Compound, Symmetry, Method, Mean atomic volume [Å³/atom]
hexagonal MnAuAl, "P63/mmc, hexagonal", DFT-r2SCAN, 15.8
trigonal Ba35ZnO36, "P3m1, trigonal", r2SCAN0, 20.2
tetragonal dihafnium nitride, "P42/mnm, tetragonal", DFT-r2SCAN, 15.4
orthorhombic RbCu2I2Br, "Imm2, orthorhombic", r2SCAN+rVV10, 31.3